DFT results

When LiMn2O4 (lithium manganese oxide) [Imma] is calculated with r2SCAN+U, the Li-induced volumetric strain with respect to the empty framework is 7.3 %, the average voltage for full Li extraction is 3.89 V, the binding energy averaged over all Li atoms in the crystal is 3.89 eV per atom, the decomposition energy after full lithium extraction (negative if stable) is 67 meV/atom and the energy above the convex hull with all lithium removed is 67 meV/atom.